Computed values

We ran DFT-LDA on NiInSn (F-43m) (remark: doubtful: it includes the strain energy of another functional's geometry) and found that its energy relative to the composition-weighted average of NiSn2 and NiIn2 in their Fm-3m forms is -33.03 meV/atom.